DFT results

formula; space group; method; result
tetragonal BaScSn; P4/nmm; r2SCAN meta-GGA; Sc spin moment magnitude (with SOC) 0.47 Bohr magnetons
hexagonal Fe6LuSn6; P6/mmm; r2SCAN meta-GGA; Fe spin moment magnitude (with SOC) 2.71 Bohr magnetons
trigonal BrClPu; P3m1; r2SCAN+rVV10; "Pu spin moment magnitude (with SOC) 4.95 Bohr magnetons; total spin magnetic moment with spin-orbit coupling 5.86 μB per formula unit"
cubic CoHfNiZr; F-43m; r2SCAN meta-GGA; "Hf spin moment magnitude (with SOC) 0.17 Bohr magnetons; Zr spin moment magnitude (with SOC) 0.18 Bohr magnetons; Co spin moment magnitude (with SOC) 1.44 Bohr magnetons; Ni spin moment magnitude (with SOC) 0.41 Bohr magnetons; total spin magnetic moment with spin-orbit coupling 0.32 μB per formula unit"
La2CoSb4; P-4m2; r2SCAN+rVV10; Co spin moment magnitude (with SOC) 1.64 Bohr magnetons
tetragonal Fe2P2Ra; I4/mmm; r2SCAN meta-GGA; Fe spin moment magnitude (with SOC) 2.62 Bohr magnetons
orthorhombic CoIrLa2; Amm2; r2SCAN meta-GGA; Co spin moment magnitude (with SOC) 1.59 Bohr magnetons
RaAm2Si2S8; Cc; r2SCAN+rVV10; "Am spin moment magnitude (with SOC) 5.66 Bohr magnetons; total spin magnetic moment with spin-orbit coupling 11.68 μB per formula unit"